r2SCAN+rVV10 predicts that CoLu6Br10 (space group P-1, no. 2) has a total magnetic moment per atom of 0.06 μB per atom. r2SCAN meta-GGA gives the (310) surface of CdZn2O3 (space group Cmc21) a surface formation energy of 1.03 J/m2. phonons alone in r2SCAN, at 300 K gives Zr5Y3O3N4 (space group R3m, no. 160) an electron mean free path λ at 300 K (r2SCAN) of 3.0 nm. r2SCAN meta-GGA predicts that W2Ca2SrBa3O12 (space group P1, no. 1) (at a temperature of 300 K) has a κ_ph ∥ a of 1.1 W/m-K, a phonon thermal conductivity along b of 1.1 W/m-K and a c-axis phonon thermal conductivity k_ph of 1.1 W/m-K. r2SCAN meta-GGA gives Ni15TiSi4 (space group P4/mmm, no. 123) a worst-axis resistivity scaling figure of merit ρ_0 × λ of 36.3 ×10⁻¹⁶ Ω m². r2SCAN meta-GGA predicts that ZnP (space group P-1, no. 2) (at a temperature of 300 K) has a phonon frequency at 50% of cumulative κ_lat (grain size 100 nm) of 74 cm^-1 and a phonon frequency at 90% of cumulative κ_lat (grain size 100 nm) of 150 cm^-1. PET-OMAD-S (machine-learned potential) gives RuSr2H6 (space group Fm-3m, no. 225) a polycrystalline shear modulus in the Voigt-Reuss-Hill approximation of 30.13 GPa, a Young's modulus (Voigt–Reuss–Hill average) of 74.84 GPa, an elastic stiffness coefficient c11 of 96.60 GPa, an elastic stiffness coefficient c12 of 24.24 GPa, an elastic stiffness coefficient c44 of 26.65 GPa and a ν_VRH of 0.242. r2SCAN meta-GGA predicts that Co9Ta2Zr (space group R-3m, no. 166) has a mean Bader charge on zirconium atoms of 1.65 e, a mean Bader charge on tantalum atoms of 0.97 e and a mean Bader charge on cobalt atoms of -0.40 e. r2SCAN meta-GGA predicts that InSrGe (space group P6_3/mmc, no. 194) has an unscreened free-carrier plasma energy ħω_p of 2.10 eV, a lowest of the three principal unscreened plasma energies of 1.73 eV, a lowest volume plasmon energy E_p of 11.95 eV, a solar absorptance of an opaque sample of 50 %, a visible light transmittance of a 10 nm film of 22 % and a bandwidth of hyperbolic dispersion of 0.00 eV. r2SCAN meta-GGA predicts that In2Cu4MnMg (space group P4/mmm, no. 123) has a real part of the dielectric function at 633 nm of -2.4 and an optical dielectric constant (imaginary part, 633 nm) of 18. r2SCAN with HSE06 band edges predicts that the Va_O defect in VTaO5 (space group P2_1/c, no. 14) (at (0.01, 0.52, 0.26) on a 4e lattice site) (remark: further charges may be stable) has a free-to-bound emission linewidth at 300 K (hole capture in charge state +1) of 0.76 eV. r2SCAN meta-GGA predicts that PtNiCo6 (space group C2/m, no. 12) has a nearest-neighbour Co–Co distance of 2.43 Å, a nearest-neighbour bond length d(Co–Ni) of 2.44 Å and a nearest-neighbour bond length d(Co–Pt) of 2.54 Å. r2SCAN with spin–orbit coupling predicts that holes in SnTi2O6 (space group P-31m, no. 162) has a thermoelectric power at 900 K and a carrier density of 1e+18 cm⁻³ of 824 uV/K, a thermoelectric power at 900 K and a carrier density of 1e+19 cm⁻³ of 625 uV/K, a thermoelectric power at 900 K and a carrier density of 1e+20 cm⁻³ of 428 uV/K and a thermoelectric power at 900 K and a carrier density of 1e+21 cm⁻³ of 239 uV/K. HSE06 hybrid DFT predicts that AgLaPbS2Se (space group Cmcm, no. 63) has a lattice constant a of 4.153 Å, a unit-cell parameter b of 13.46 Å, a c-axis length of 11.21 Å, a density ρ of 6.324 g/cm³ and a mean distance to the closest neighbouring atom of 2.690 Å. GGA-PBEsol predicts that ZnBr3 (space group C2, no. 5) has a hole effective mass (harmonic mean over directions) of 1.812 mₑ, a polycrystalline shear modulus in the Voigt-Reuss-Hill approximation of 4.24 GPa, a Young's modulus (Voigt–Reuss–Hill average) of 10.20 GPa, a ν_VRH of 0.202 and a polycrystalline P-wave velocity of 1.702 km/s. r2SCAN meta-GGA predicts that Ir2CaGe2 (space group I4/mmm, no. 139) has a σ_abs/V for a small spherical nanoparticle in water at λ = 400–700 nm of 17 μm²/μm³ and a σ_abs/V for a small spherical nanoparticle in water at λ = 700–1350 nm of 6.6 μm²/μm³. r2SCAN-L gives AlB2-type MoB2 (+3% biaxial strain parallel to (11-20), zero out-of-plane strain) a DOS near E_F (about ±0.2 eV) of 0.577 states/eV per atom, a Fermi velocity averaged over the Fermi surface of 5.638 10⁵ m/s, a strain energy E_s of 31.95 meV atom⁻¹ and a mean in-plane stress σ_∥ (positive = tensile) of 18.61 GPa. HSE06 hybrid DFT gives Cl on Te's site next to Cl on Te's site in ZnTe (space group F-43m) (remark: the host may rearrange around Cl_Te–Cl_Te(0)) a total magnetic moment in charge state 0 of 0 μB. r2SCAN meta-GGA predicts that Al3Ru (space group Cmcm, no. 63) has a reflectance trough wavelength of 570 nm and a reflectivity at the dip wavelength of 42 %. r2SCAN with spin–orbit coupling predicts that CB electrons in Sb2Se3 (space group P2_1/m, no. 11) (remark: The undoped crystal's own electrons and holes change the coefficient by 10 μV/K or more up to 10¹⁹ per cm³ at 600 K and up to 10¹⁹ at 900 K, and the second set's often at heavier doping and lower temperature too. Those values, of which some even have their sign reversed, hang on the gap, and on giving electrons and holes the same relaxation time. r2SCAN usually makes a gap too narrow. HSE06 gives these bands a gap of 0.42 eV) has a thermoelectric power at 900 K and a carrier density of 1e+19 cm⁻³ of -152 uV/K, a thermoelectric power at 900 K and a carrier density of 1e+20 cm⁻³ of -204 uV/K and a thermoelectric power at 900 K and a carrier density of 1e+21 cm⁻³ of -100 uV/K. r2SCAN meta-GGA predicts that the SnHfO4(100) surface (space group Cmmm, no. 65) has a DFT-r2SCAN CO adsorption energy of -0.52 eV. the study of adsorption in HSE06 (starting from r2SCAN+rVV10's structures) gives the (001) surface of CsAgSn3 (space group I4mm) a H adsorption energy (HSE06) of 0.09 eV. GGA-PBEsol predicts that InNaCs2I4 (space group P2/m, no. 10) (+1% (001) biaxial strain) has a lowest zone-center optical phonon frequency (negative if imaginary) of 18.16 cm^-1, an average high-frequency dielectric constant of 3.770 and a long-wavelength refractive index n_∞ averaged over polarisation directions of 1.942. r2SCAN+rVV10 gives ML MoTe2 in contact with Nb2CS2 an ideal work of separation (unrelaxed) of 0.338 J/m2, an interface distance d of 3.459 Å, a contact work function of 5.962 eV and a change in vacuum level upon adsorption of the 2D material of -0.872 eV. r2SCAN meta-GGA predicts that NpPa3Rb4O12 (space group Im-3m, no. 229) has a m_e* (DOS) of 22 mₑ, an effective density of states in the conduction band at 300 K of 2.7e+21 cm^-3, a separation between the lowest conduction band and the next one of the same spin of 0.18 eV, a m*_DOS,h of 20 mₑ, an effective valence band density of states (300 K) of 2.3e+21 cm^-3 and a valence-band separation E_v1 − E_v2 within the VBM spin channel of 0.43 eV. r2SCAN meta-GGA predicts that spinel In2MgS4 (at a temperature of 300 K) has a Λ_median of heat-carrying phonons of 140 nm, a median group speed of heat-conducting phonon modes of 2.9 km/s and a median τ_ph (heat carriers) of 55 ps. r2SCAN+U+rVV10 predicts that HgCrCl3 (space group R-3) has a saturation magnetic polarisation J_s of 0.26 T and a spin polarisation at the Fermi level of 75 %. r2SCAN meta-GGA gives C5A3 (Al6Ca5O14) a vibrational Helmholtz free energy at 50 K of 78 meV atom⁻¹, a vibrational Helmholtz free energy at 100 K of 77 meV atom⁻¹, a vibrational Helmholtz free energy at 200 K of 70 meV atom⁻¹, a vibrational Helmholtz free energy at 298 K of 56 meV atom⁻¹, a vibrational Helmholtz free energy at 600 K of -20 meV atom⁻¹ and a vibrational Helmholtz free energy at 1000 K of -174 meV atom⁻¹. r2SCAN+rVV10 gives KSbI4 (space group C2/m, no. 12) an average electron effective mass of 0.70 mₑ. r2SCAN meta-GGA gives BiSr4O7 (space group P2_1, no. 4) a bismuth 6s occupation number per atom of 1.0, a barycentre of the filled part of the Bi 6s band referenced to the valence band edge E_v of -7.97 eV, a bismuth 6p occupation number per atom of 1.1, a barycentre of the filled part of the Bi 6p band referenced to the valence band edge E_v of -3.25 eV, an oxygen 2p occupation number per atom of 5.1 and a barycentre of the filled part of the O 2p band referenced to the valence band edge E_v of -1.26 eV. r2SCAN+rVV10 gives MgTlRbI4 (space group P2_1/m, no. 11) a convex hull distance ΔE_hull of 27 meV atom⁻¹, an energy of cohesion of 2.75 eV/atom, a density ρ of 4.60 g/cm³ and an energy of formation including the spin-orbit interaction of -1.165 eV/atom. r2SCAN meta-GGA predicts that amorphous Fe75.8Si13B9Nb2Ag0.2 (remark: a learned potential made the glass; this method failed its lab check) has a lattice thermal conductivity κ_L at 300 K of 0.87 W/m-K.